{"formula": "KNa4MnO4", "sg": "Pmn21", "xc": "PBE+U", "unit cell volume [Å³]": 304.2, "number of atoms in the cell": 20, "volume per atom [Å³]": 15.21}
{"formula": "rhombohedral Hf2Ni3Cu3", "sg": "#155", "xc": "PBEsol", "conventional cell volume (hexagonal axes) [Å³]": 316.4, "number of formula units Z": 3}
{"formula": "triclinic C19H17NO3", "sg": "#2", "xc": "r2SCAN+rVV10", "cell volume (Z = 2) [Å³]": 730.4}
{"formula": "orthorhombic RuCuAl", "sg": "#69", "xc": "HSEsol", "unit cell volume (Z = 8) [Å³]": 313.5}
{"formula": "monoclinic IrSi", "sg": "#14", "xc": "SevenNet-l3i5 (machine-learned potential)", "volume of the conventional unit cell [Å³]": 111.5, "number of formula units Z": 4, "volume per atom [Å³]": 13.93}
{"formula": "tetragonal Mn2Fe2Co10NiPd", "sg": "#139", "xc": "PBEsol", "conventional cell volume [Å³]": 345.6, "number of atoms in the cell": 32}
{"formula": "trigonal Zr6C2B", "sg": "#162", "xc": "rMS-RPBEl", "unit cell volume [Å³]": 161.6, "number of atoms in the cell": 9, "volume per atom [Å³]": 17.96}
{"formula": "Ag2Ir5", "sg": "I4/mmm", "xc": "r2SCAN+rVV10", "unit cell volume [Å³]": 207.7, "number of formula units Z": 2, "volume per atom [Å³]": 14.83}
{"formula": "rhombohedral Li3TlCl6", "sg": "#146", "xc": "r2SCAN", "conventional cell volume (hexagonal axes, 30 atoms) [Å³]": 637.5}
{"formula": "cubic Cs2SrHgF6", "sg": "#225", "xc": "r2SCAN", "unit cell volume (40 atoms) [Å³]": 816.4}
{"formula": "cubic Mg2AlTaO6", "sg": "#225", "xc": "r2SCAN+rVV10", "unit cell volume [Å³]": 431.0, "number of formula units Z": 4, "volume per atom [Å³]": 10.77}
{"formula": "NbRu2Co", "sg": "P4/mmm", "xc": "MACE-MPA-0 (machine-learned potential)", "volume of the conventional unit cell (4 atoms) [Å³]": 56.00}
{"formula": "tetragonal TaCoGe", "sg": "#129", "xc": "HISS", "conventional cell volume [Å³]": 81.84, "number of formula units Z": 2, "volume per atom [Å³]": 13.64}
{"formula": "orthorhombic La4O4Se3", "sg": "#38", "xc": "HSE06", "unit cell volume (22 atoms) [Å³]": 463.5}
{"formula": "rhombohedral Ba2HgB2O6", "sg": "#166", "xc": "MACE-MPA-0 (machine-learned potential)", "unit cell volume (hexagonal axes, 33 atoms) [Å³]": 485.9}
{"formula": "trigonal Co9AgSn2", "sg": "#164", "xc": "PBEsol", "unit cell volume [Å³]": 149.0, "number of atoms in the cell": 12}
{"formula": "alpha-CsReO4", "xc": "r2SCAN", "cell volume [Å³]": 515.0, "number of atoms in the cell": 24}
{"formula": "monoclinic CsBr2", "sg": "#12", "xc": "r2SCAN", "volume of the conventional unit cell [Å³]": 563.7, "number of formula units Z": 4}
{"formula": "cubic TeSe", "sg": "#216", "xc": "r2SCAN-L", "volume of the unit cell (8 atoms) [Å³]": 305.3}
{"formula": "orthorhombic CsZnScTe3", "sg": "#63", "xc": "r2SCAN+rVV10", "volume of the conventional unit cell [Å³]": 801.6, "number of formula units Z": 4}
{"formula": "tetragonal WTaNbRu3", "sg": "#99", "xc": "r2SCAN", "unit cell volume (6 atoms) [Å³]": 93.48}
{"formula": "orthorhombic Fe2Ni3Pt4", "sg": "#42", "xc": "PET-OMat-S (machine-learned potential)", "volume of the conventional unit cell [Å³]": 480.2, "number of formula units Z": 4}
{"formula": "trigonal CoPtNi4Cu2", "sg": "#156", "xc": "PBEsol", "unit cell volume (16 atoms) [Å³]": 183.6}
{"formula": "orthorhombic Rb2AuCl", "sg": "#63", "xc": "CAM-B3LYP", "cell volume [Å³]": 615.8, "number of atoms in the cell": 16}